calcium zincate (CaZn2(OH)6·2H2O)
functional: r2SCAN with spin–orbit coupling
valence-band spin splitting: 0.00 meV
spin-splitting coefficient α_VB: 0.00 eV Å
conduction-band spin splitting: 0.00 meV
conduction-band spin-splitting coefficient α: 0.00 eV Å

cubic lead scandium tantalum oxide (No. 225)
functional: r2SCAN with spin–orbit coupling
valence-band spin splitting: 0.00 meV
spin-splitting coefficient α_VB: 0.00 eV Å
conduction-band spin splitting: 0.00 meV
conduction-band spin-splitting coefficient α: 0.00 eV Å

monoclinic LiSrYS3 (No. 12)
functional: r2SCAN with spin–orbit coupling
valence-band spin splitting: 0.00 meV
spin-splitting coefficient α_VB: 0.00 eV Å
conduction-band spin splitting: 0.00 meV
conduction-band spin-splitting coefficient α: 0.00 eV Å

MgAl2O4 (R3m)
functional: r2SCAN with spin–orbit coupling
valence-band spin splitting: 0.00 meV
conduction-band spin splitting: 0.00 meV

monoclinic Ca(NH3)2Br2 (No. 12)
functional: r2SCAN with spin–orbit coupling
valence-band spin splitting: 0.00 meV
spin-splitting coefficient α_VB: 0.00 eV Å
conduction-band spin splitting: 0.00 meV
conduction-band spin-splitting coefficient α: 0.00 eV Å

monoclinic monocalcium silicate (No. 11)
functional: r2SCAN with spin–orbit coupling
valence-band spin splitting: 0.00 meV
spin-splitting coefficient α_VB: 0.00 eV Å
conduction-band spin splitting: 0.00 meV
conduction-band spin-splitting coefficient α: 0.00 eV Å

orthorhombic Zn(NH3)CO3 (No. 33)
functional: r2SCAN with spin–orbit coupling
valence-band spin splitting: 0.00 meV
conduction-band spin splitting: 0.00 meV

Cs3Sr2F7 (I4/mmm)
functional: r2SCAN with spin–orbit coupling
valence-band spin splitting: 0.00 meV
spin-splitting coefficient α_VB: 0.00 eV Å
conduction-band spin splitting: 0.00 meV
conduction-band spin-splitting coefficient α: 0.00 eV Å

orthorhombic Li2MgBr4 (No. 65)
functional: r2SCAN with spin–orbit coupling
valence-band spin splitting: 0.00 meV
spin-splitting coefficient α_VB: 0.00 eV Å
conduction-band spin splitting: 0.00 meV
conduction-band spin-splitting coefficient α: 0.00 eV Å

cubic Sr2P7I (No. 198)
functional: r2SCAN with spin–orbit coupling
valence-band spin splitting: 12 meV
conduction-band spin splitting: 0.00 meV

monoclinic LaAl3O6 (No. 15)
functional: r2SCAN with spin–orbit coupling
valence-band spin splitting: 0.00 meV
spin-splitting coefficient α_VB: 0.00 eV Å
conduction-band spin splitting: 0.00 meV
conduction-band spin-splitting coefficient α: 0.00 eV Å

triclinic C24H34O2S2 (No. 2)
functional: r2SCAN with spin–orbit coupling
valence-band spin splitting: 0.00 meV
spin-splitting coefficient α_VB: 0.00 eV Å
conduction-band spin splitting: 0.00 meV
conduction-band spin-splitting coefficient α: 0.00 eV Å

monoclinic HgSnBrCl (No. 6)
functional: r2SCAN with spin–orbit coupling
valence-band spin splitting: 58 meV
conduction-band spin splitting: 62 meV

triclinic In3TaO7 (No. 2)
functional: r2SCAN with spin–orbit coupling
valence-band spin splitting: 0.00 meV
spin-splitting coefficient α_VB: 0.00 eV Å
conduction-band spin splitting: 0.00 meV
conduction-band spin-splitting coefficient α: 0.00 eV Å

trigonal Sr3Sc2TeO9 (No. 164)
functional: r2SCAN with spin–orbit coupling
valence-band spin splitting: 0.00 meV
spin-splitting coefficient α_VB: 0.00 eV Å
conduction-band spin splitting: 0.00 meV
conduction-band spin-splitting coefficient α: 0.00 eV Å

C24H12B2N4S4 (P-1)
functional: r2SCAN with spin–orbit coupling
valence-band spin splitting: 0.00 meV
spin-splitting coefficient α_VB: 0.00 eV Å
conduction-band spin splitting: 0.00 meV
conduction-band spin-splitting coefficient α: 0.00 eV Å